Computed values

- tetragonal Al$_4$Ir$_5$Mo (P4/mmm, no. 123): DFT-r2SCAN conventional cell volume (10 atoms) 136.7 Å³, volume per atom 13.67 Å³
- orthorhombic CrAmB$_4$ (Cmmm, no. 65): DFT-r2SCAN conventional cell volume (24 atoms) 243.1 Å³
- orthorhombic RhNb$_3$ (Cmcm, no. 63): DFT-PBEsol conventional cell volume (Z = 4) 262.1 Å³
- PrNdGeI2 (P3m1): r²SCAN+rVV10 conventional cell volume (5 atoms) 178.6 Å³, volume per atom 35.72 Å³
- monoclinic MnAgO$_4$ (P2$_1$/c, no. 14): DFT-r2SCAN conventional cell volume (24 atoms) 323.1 Å³
- orthorhombic CaCO$_3$ (P2$_1$2$_1$2$_1$, no. 19): DFT-r2SCAN conventional cell volume 243.8 Å³, number of formula units Z 4, volume per atom 12.19 Å³
- triclinic InKP (P$\bar{1}$, no. 2): DFT-PBEsol (remark: doubtful: it relaxed to a cell whose proportions differ from the given one's by over 8%) conventional cell volume (6 atoms) 170.4 Å³, volume per atom 28.40 Å³
- hexagonal MnTiB$_4$ (P6/mmm, no. 191): DFT-r2SCAN conventional cell volume 150.5 Å³, number of atoms in the cell 18, volume per atom 8.360 Å³
- Ba2SrMgS4 (Cmmm): DFT-PBEsol conventional cell volume (Z = 2) 440.0 Å³
- monoclinic ordered Al$_{1.5}$Ga$_{0.5}$S$_2$Se (Cm, no. 8): DFT-r2SCAN conventional cell volume (20 atoms) 491.4 Å³, volume per atom 24.57 Å³
- orthorhombic Zn$_2$LiNaK$_2$S$_4$ (C222, no. 21): DFT-PBEsol conventional cell volume 425.3 Å³, number of formula units Z 2
- monoclinic Al$_2$InAs$_3$ (Cc, no. 9): DFT-HSE06 conventional cell volume 589.9 Å³, number of formula units Z 4
- monoclinic Zn$_3$SnC$_4$N$_8$ (C2, no. 5): DFT-r2SCAN conventional cell volume 438.7 Å³, number of formula units Z 2, volume per atom 13.71 Å³
- orthorhombic ZnY$_2$Si$_3$ (Imm2, no. 44): DFT-r2SCAN conventional cell volume (12 atoms) 229.6 Å³
- monoclinic Zn$_4$Hg$_3$Te$_7$ (Cm, no. 8): DFT-PBEsol conventional cell volume 854.2 Å³, number of atoms in the cell 28, volume per atom 30.51 Å³
- tetragonal InKTe$_2$ (I4/mcm, no. 140): PET-MAD-S 1.6 (machine-learned potential) conventional cell volume (16 atoms) 560.6 Å³
- tetragonal MoNb$_4$Ta$_4$ (I4/mmm, no. 139): DFT-r2SCAN conventional cell volume (18 atoms) 318.2 Å³, volume per atom 17.68 Å³
- D0a AlCu$_3$: DFT-PBE conventional cell volume 100.3 Å³, number of formula units Z 2
- LuNi2Si2 (I4/mmm): PET-MAD-S 1.6 (machine-learned potential) conventional cell volume (Z = 2) 142.3 Å³
- W2VN3 (P-6): PET-OMat-S (machine-learned potential) conventional cell volume 62.76 Å³, number of formula units Z 1
- monoclinic Ni$_8$PtFe$_3$ (C2/m, no. 12): MACE-MPA-0 (machine-learned potential) conventional cell volume (24 atoms) 279.6 Å³
- orthorhombic InBF$_4$ (Pnma, no. 62): DFT-r2SCAN conventional cell volume 369.6 Å³, number of formula units Z 4
- CdGa7 (Fm-3m): DFT-HSE06 conventional cell volume (32 atoms) 612.3 Å³, volume per atom 19.13 Å³
- monoclinic TiCoF$_6$ (C2/m, no. 12): r²SCAN+U conventional cell volume 220.8 Å³, number of atoms in the cell 16, volume per atom 13.80 Å³